- rocksalt lanthanum monoarsenide (Fm-3m, cubic): r2SCAN+rVV10 scattering efficiency of the strongest Raman-active phonon 0 ×10⁻⁹ per cm per sr, differential Raman cross section per unit volume summed over all lines 0 ×10⁻⁹ per cm per sr
- tetragonal Ta3 W1 (P4/mmm, tetragonal): r2SCAN meta-GGA scattering efficiency of the strongest Raman-active phonon 0 ×10⁻⁹ per cm per sr, differential Raman cross section per unit volume summed over all lines 0 ×10⁻⁹ per cm per sr